Simulation summary

r2SCAN gives Pt8Al2Ge (space group C2/m) an average QTAIM atomic volume of Pt of 18.8 Å^3, an average QTAIM atomic volume of Al of 4.5 Å^3 and an average QTAIM atomic volume of Ge of 10.4 Å^3. r²SCAN+SOC gives La$_{3}$BeAlS$_{7}$ (space group P6$_{3}$) a spin-orbit split-off energy of 0.12 eV, a spin splitting ΔE$_{VB}$ of 0.00 meV, a VB spin-splitting coefficient α of 0.07 eV Å and a spin splitting of the conduction band of 0.00 meV. r2SCAN gives K$_{12}$Ga$_{5}$Ge$_{7}$H$_{41}$ (space group Pm) a bulk modulus B of 13 GPa. HSE06+SOC gives electrons in PbGe4O9 (space group C2) a maximum PF/τ at room temperature of 9.5 ×10¹⁰ W/(m K² s), a maximum PF/τ at 600 K of 19 ×10¹⁰ W/(m K² s) and a maximum PF/τ at 900 K of 22 ×10¹⁰ W/(m K² s). HSE06+SOC predicts that CdIn$_{2}$GeN$_{4}$ (space group I$\bar{4}$2m) has an undoped electrical conductivity over relaxation time at 900 K of 0.0080 ×10¹⁸ per Ω m s. HSE06 gives N vacancy in Mg3BiN (space group Pm-3m) (remark: further charges may be stable) an ε(2+/1+) − E$_{v}$ of 0.04 eV, an E$_{c}$ − ε(2+/1+) of 1.23 eV, an ε(1+/0) − E$_{v}$ of 1.26 eV and an E$_{c}$ − ε(1+/0) of 0.00 eV. r2SCAN predicts that Sr$_{2}$Ta$_{2}$O$_{7}$ (space group C2/m) has a bulk modulus B of 89 GPa. r2SCAN predicts that Y$_{2}$RhIrGa$_{2}$ (space group Pmc2$_{1}$) has a PDOS(E$_{F}$) of yttrium 4d orbitals per eV per atom of Y of 0.72, a PDOS(E$_{F}$) of rhodium 4d orbitals per eV per atom of Rh of 0.41, a PDOS(E$_{F}$) of iridium 5d orbitals per eV per atom of Ir of 0.41, a PDOS(E$_{F}$) of gallium 4s orbitals per eV per atom of Ga of 0.024 and a PDOS(E$_{F}$) of gallium 4p orbitals per eV per atom of Ga of 0.68. r²SCAN+U predicts that Li$_{4}$Mn$_{3}$Ti$_{2}$O$_{10}$ (space group P$\bar{1}$) has a bulk modulus B of 100 GPa. PBEsol+DMFT predicts that ordered Mn$_{3}$In$_{0.5}$Ga$_{0.5}$C (space group Fm$\bar{3}$m) (ε_[001] = +2%, uniaxial) has a maximum long-time d-shell magnetic moment in the paramagnetic phase of 2.821 Bohr magnetons and a maximum short-time (τ = 0) d-shell moment of 3.175 Bohr magnetons. r2SCAN predicts that Ca$_{3}$LaMg$_{8}$ (space group R3m) has an ε′(633 nm) of -14 and an Im(ε) at 633 nm of 8.5. r²SCAN+rVV10 with HSE06 band edges predicts that interstitial Li in PdSeO3 (space group C2/m) (in equilibrium with the phases into which the crystal would decompose) (remark: further charges may be stable) has a defect formation energy at mid-gap of 1.26 eV. PBEsol predicts that Ti$_{6}$InSb (space group Pm$\bar{3}$) has a shear modulus μ of 41 GPa and an elastic modulus of 112 GPa. r2SCAN predicts that SnP (space group I4mm) has a critical temperature T$_{c}$ (Coulomb pseudopotential μ* = 0.10) of 0.46 K and a critical temperature T$_{c}$ (Coulomb pseudopotential μ* = 0.16) of 0.00 K. r2SCAN predicts that Sc$_{4}$Pd$_{3}$In (space group Im$\bar{3}$m) has a bulk modulus B of 107 GPa. r2SCAN gives LaVS$_{3}$ (space group Pnma) a La 5d electron count per atom (filled states) of 1.8, a La 4f electron count per atom (filled states) of 0.2, a lanthanum 4f band centre (filled states only, valence band top at zero) of -2.24 eV, a V 3d electron count per atom (filled states) of 3.7, a vanadium 3d band centre (filled states only, valence band top at zero) of -2.09 eV and a S 3p electron count per atom (filled states) of 4.7. r2SCAN gives NbMnGaC (space group P-3m1) a CIE L* of 76, an a* value of -1, a CIELAB b* (+ yellow, − blue) of 2 and a CIELAB chroma of 2. r²SCAN+rVV10 predicts that VS$_{3}$ (space group P2$_{1}$/m) has an interlayer sliding barrier of 1.80 meV/Å^2 and an interlayer sliding barrier (at the harder gap if there are two) of 1.80 meV/Å^2. r2SCAN predicts that Li2PbGeSe4 (space group I-42m) has an average electron effective mass of 0.42 mₑ. SCAN predicts that ordered Mg$_{0.5}$Cd$_{0.5}$Se (space group P$\bar{4}$m2) has a calculated bandgap energy of 1.83 eV. r2SCAN gives GeNbTe6 (space group C2/m) an E$_{form}$ of -0.23 eV atom⁻¹. HSE06 gives RbBrCl$_{2}$ (space group R$\bar{3}$m) (under biaxial strain of +2% in the (0001) plane) an ε$_{⊥}$ (normal to the (0001) plane) of -0.676 %. HSE06 predicts that As$_{2}$S$_{2}$Se (space group Pnnm) has an average electron effective mass of 0.08 mₑ. r2SCAN predicts that InAl$_{7}$N$_{5}$AsP$_{2}$ (space group Pm) has an average distance from P to its 4 nearest neighbors of 2.277 Å and an average distance from As to its 4 nearest neighbors of 2.356 Å.